DFT results

KLi4Zn3F12 in Im-3 by DFT-r2SCAN => energy above the hull (EAH) 55 meV/atom, cohesive energy 3.81 eV per atom, total density of states (TDOS) at E_F 0.75 per eV per atom, bare linear specific-heat coefficient γ_b 35.4 mJ/(mol K²), D_calc 3.92 g/cc
RhAuGe2 in R-3m by DFT-r2SCAN => energy above the hull (EAH) 141 meV/atom, cohesive energy 4.30 eV per atom, total density of states (TDOS) at E_F 0.58 per eV per atom, bare linear specific-heat coefficient γ_b 5.48 mJ/(mol K²), D_calc 10.69 g/cc, ΔH_f (incl. SOC) -0.146 eV per atom
La2Pt6AlB in I4mm by DFT-r2SCAN => energy above the hull (EAH) 42 meV/atom, cohesive energy 6.20 eV per atom, total density of states (TDOS) at E_F 0.15 per eV per atom, bare linear specific-heat coefficient γ_b 3.5 mJ/(mol K²), D_calc 13.57 g/cc, ΔH_f (incl. SOC) -0.985 eV per atom
BaIn11Sn in C2/m by DFT-r2SCAN => energy above the hull (EAH) 72 meV/atom, cohesive energy 2.57 eV per atom, total density of states (TDOS) at E_F 0.49 per eV per atom, bare linear specific-heat coefficient γ_b 14.9 mJ/(mol K²), D_calc 6.84 g/cc, ΔH_f (incl. SOC) -0.130 eV per atom